DFT results

- rhombohedral KSmO₂ (space group R3̄m): r2SCAN+rVV10 formation energy -2.96 eV/atom
- tetragonal NbZnAl₂ (space group P4/mmm): DFT (r2SCAN) formation energy -0.34 eV/atom
- rhombohedral HfTiWC₂ (space group R3m): DFT (r2SCAN) formation energy -0.73 eV/atom
- Zr2CN (space group C2/m): DFT (LDA) formation energy -1.45 eV/atom
- orthorhombic La₂Ni₂I (space group Cmmm): DFT (r2SCAN) formation energy -0.64 eV/atom
- monoclinic NaNiO₂: r2SCAN+rVV10 formation energy -1.45 eV/atom
- cubic Ti₃CdN (space group Pm3̄m): DFT (PBEsol) formation energy -0.92 eV/atom
- HfW7Os2 (space group P4/mmm): DFT (r2SCAN) formation energy -0.04 eV/atom